Computed values

* tetragonal SrBa2NP in P4/mmm: DFT (LDA) volume of the unit cell 138.5 Å³, number of formula units Z 1